Computed values

With r²SCAN+rVV10, we obtain for amorphous Hf60Al25Sc15 oxynitride with 50% N (remark: a learned potential made the glass) a mass per unit volume of 7.73 g cm⁻³.

With r²SCAN, we obtain for trigonal CaFeAlGe2 (space group P3m1, No. 156) a theoretical density of 4.27 g cm⁻³, a signed distance to the hull of all other phases (positive above) of 157 meV atom⁻¹ and an E_coh per atom of 3.90 eV/atom.

Calculations on melt-quenched amorphous Si0.86Ta0.09Sc0.05O1.469N0.367 with a learned potential yield a mass per unit volume of 2.978 g cm⁻³, a number density of 71.285 atoms/nm³ and a ⟨CN_cation⟩ of 4.143.

Calculations on monoclinic Co2PdSe6 (space group C2/m, No. 12) with r²SCAN+rVV10 (remark: elastically unstable) yield a theoretical density of 6.54 g cm⁻³.

With r²SCAN, we obtain for amorphous Zr73Si27 (remark: a learned potential made the glass) a density (d) of 5.981 g cm⁻³, a mean coordination number of 12.007, a mean bond distance of 3.098 Å and a ΔE_form of -0.440 eV/atom.

Calculations on melt-quenched amorphous 34.2In2O3·38.9GeO2·26.8WO3 with r²SCAN+rVV10 (remark: a learned potential made the glass) yield a mass per unit volume of 6.24 g cm⁻³.

Calculations on rhombohedral AgKH2 (space group R3m, No. 160) with r²SCAN yield a theoretical density of 4.268 g cm⁻³, an average nearest-neighbor distance ⟨dNN⟩ of 2.332 Å, a lattice parameter a of 3.256 Å, a lattice parameter c of 18.93 Å and a mean Ag-site bond distance (CN = 6) of 2.305 Å.

Calculations on cubic MnCu4Sn (space group F-43m, No. 216) with r²SCAN yield a theoretical density of 8.56 g cm⁻³, a signed distance to the hull of all other phases (positive above) of 5 meV atom⁻¹, an E_coh per atom of 3.72 eV/atom and a density of states at the Fermi level of 0.15 per eV per atom.